DFT results

Compound; Space group; System; Method; Result
Ta2Ni5Pd5; Pmmm; under uniaxial strain of -1% in the [010] direction; r²SCAN; "cell parameter a 3.733 Å; b 3.810 Å; unit-cell edge length c 11.35 Å; volumetric mass density 12.22 g cm⁻³; average nearest-neighbor distance ⟨dNN⟩ 2.628 Å; d_min(Ta–first shell) 2.560 Å"
NpHfS4; C2/m; -; r2SCAN+rVV10 shifted to the HSE06 gap; "n(589 nm) for E ⊥ bc 2.48; refractive index along the b axis at 589 nm 2.86; refractive index along the c axis at 589 nm 2.96"
I-42d CuBSe2(101) covered by Fm-3m SrF2(110); -; -; r2SCAN+rVV10; "separation work 0.512 J m⁻²; minimum distance across the interface d_min 1.40 Å; interface dipole -1.81 eV"
AlCm3S6; Cmc21; -; r²SCAN; "shortest Al–S bond length 2.25 Å; dNN(Cm–S) 2.72 Å"
Ni2AuCd; P4/mmm; -0.5% uniaxial strain along [100]; WC; "density of states N(E) averaged over approximately EF ± 0.2 eV 1.053 states/eV per atom; average Fermi velocity 2.744 10⁵ m/s"
EuHfO3Cl; C2/m; -; r²SCAN; "Cl quadrupolar coupling magnitude 3.90 MHz; Cl NQR frequency ν_NQR (highest line) 2.05 MHz"
Ruddlesden-Popper Sr3Fe2O6(001) surface; I4/mmm; O-terminated, with Sr beneath, from the bulk band edges; r2SCAN+U; surface electron affinity (EA) 2.0 eV
Hf2Ge; I4/mcm; -3% (001) biaxial strain; PBEsol; "density of states N(E) averaged over approximately EF ± 0.2 eV 0.508 states/eV per atom; energy relative to the unstrained structure 33.60 meV/atom; direction-averaged in-plane stress σip (positive for tension) -9.195 GPa"
InGaIrO6; P-31c; -; r²SCAN; "E_hull 49 meV/atom; cohesive energy 4.63 eV/atom; volumetric mass density 7.72 g cm⁻³; ΔHf (incl. SOC) -1.376 eV/atom"
P-3m1 HfS2(0001) covered by P6_3/mmc Hf(0001); -; -; r2SCAN+rVV10; "minimum distance across the interface d_min 2.45 Å; interface dipole -0.514 eV"
ScHf3Al8; R3m; -; r²SCAN; "Bader volume averaged over Sc sites 12.0 Å^3; Bader volume averaged over Hf sites 18.1 Å^3; Bader volume averaged over Al sites 17.6 Å^3"
HfCuB; Cmcm; -; r²SCAN; "absorption cross section per particle volume (C_abs/V) for a small sphere immersed in water, 400 to 700 nm 11 μm²/μm³; absorption cross section per particle volume (C_abs/V) for a small sphere immersed in water, 700 to 1350 nm 5.1 μm²/μm³"